r²SCAN+DMFT at 600 K with a fixed double counting gives Cr3Al2C in P4132 (double counting: fixed, bands: r2scan, kelvin: 600) a percentage of magnetic-ion-derived states at the poorer edge of the DMFT gap E$_g$, reported as 0 if E$_g$ is zero or set by a wide band of 0.00 %. r²SCAN+DMFT at 600 K with J = 0.4 eV and a fixed double counting predicts that Fe$_4$V$_5$B$_2$ in Cmmm, No. 65 (j: 0.4, double counting: fixed, bands: r2scan, kelvin: 600) has a percentage of magnetic-ion-derived states at the poorer edge of the DMFT gap E$_g$, reported as 0 if E$_g$ is zero or set by a wide band of 0.00 %. r²SCAN+DMFT at 600 K with a fixed double counting gives CoMn$_2$Ge in Imm2, No. 44 a percentage of magnetic-ion-derived states at the poorer edge of the DMFT gap E$_g$, reported as 0 if E$_g$ is zero or set by a wide band of 0.00 %. r²SCAN+DMFT at 600 K with a fixed double counting predicts that Co$_4$Mn$_2$B$_3$ in Pmma, No. 51 (double counting: fixed, bands: r2scan, kelvin: 600) has a percentage of magnetic-ion-derived states at the poorer edge of the DMFT gap E$_g$, reported as 0 if E$_g$ is zero or set by a wide band of 0.00 %.